formula  functional  depth of the electron polaron state below the conduction band minimum [eV]  energy gain on self-trapping of an excess electron [eV]  Bi-centered electron polaron level depth [eV]
monoclinic perovskite bismuth scandate  DFT-r2SCAN  1.79  0.20  1.79